r²SCAN predicts that YGeSb in Cmcm has a calculated electronic band gap of 0.00 eV.
r²SCAN predicts that ordered Hg$_{0.75}$Cd$_{0.25}$Se in Pmn2$_1$ has a calculated electronic band gap of 0.00 eV.
r²SCAN predicts that Ag5Au4Sb in P-1 has a calculated electronic band gap of 0.00 eV.
HSE predicts that MgCd2Se2Te in Cm has a calculated electronic band gap of 1.83 eV.
r²SCAN predicts that TaPt$_9$In$_2$ in P4/mmm has a calculated electronic band gap of 0.00 eV.
HSE predicts that the (0001) facet of IrAl$_3$ in P6$_3$/mmc (slab thickness = 15.5 Å) has a calculated electronic band gap of 0.00 eV.
HSE gives Sc$_2$AgAl in P4/mmm (fixed Sc$_2$CuAl cell) a calculated electronic band gap of 0.00 eV.
DFT-LDA gives Pb$_4$CdSTe$_4$ in R$\bar{3}$m (+1.6% equibiaxial strain in (0001)) a calculated electronic band gap of 0.50 eV.
r²SCAN gives SrGaN in P4/nmm (uniaxial strain ε = -2% along [100]) a calculated electronic band gap of 0.00 eV.
HSE12s predicts that VSiC$_2$ in P3m1 (uniaxial strain ε = -1% along [11$\bar{2}$0]) has a calculated electronic band gap of 0.00 eV.
HSE predicts that CsSnBr3 in P4/mbm has a calculated electronic band gap of 1.27 eV.
r2SCAN+rVV10 gives CaTeO$_3$·H$_2$O in P2$_1$/c a calculated electronic band gap of 4.11 eV.
r2SCAN+U predicts that RbCo(SO$_4$)$_2$ in C2/m has a calculated electronic band gap of 1.23 eV.
HSE predicts that SrLaMnRuO$_6$ in Pc has a calculated electronic band gap of 0.98 eV.
HSE gives Ca$_5$PuS$_6$ in C2/m a calculated electronic band gap of 0.00 eV.
HSE predicts that SrYSi$_4$N$_7$ in P6$_3$mc has a calculated electronic band gap of 4.20 eV.
CAM-B3LYP gives zinc gallium sulfide in P$\bar{4}$2m a calculated electronic band gap of 5.88 eV.
vdW-DF predicts that KNaAu2Te2 in Amm2 (on the lattice of KNaAu2Se2) has a calculated electronic band gap of 1.37 eV.
r2SCAN+rVV10 gives MgSb2SiTe6 in P-1 a calculated electronic band gap of 0.00 eV.
BEEF-vdW gives InScGe$_2$O$_7$ in C2/m a calculated electronic band gap of 2.74 eV.
GW (G0W0@r2SCAN) gives Sr2Nb2O7 in Cmc21 a calculated electronic band gap of 4.58 eV. In experiments on it, the band gap is 3.9 eV (layered perovskite).
HSE predicts that RbPdSe in C2/m has a calculated electronic band gap of 0.00 eV.
HSEsol predicts that Mg$_5$Cd$_3$GaSe$_9$ in P1 has a calculated electronic band gap of 1.03 eV.
GAM gives Cu2Ga2Al in P-3m1 a calculated electronic band gap of 0.00 eV.